Computed values

r2SCAN run on Ag6Cu (space group C2/m) finished: minimum distance from Cu to its nearest neighbors = 2.747 Å, first-shell Cu bond distance (max.) = 2.935 Å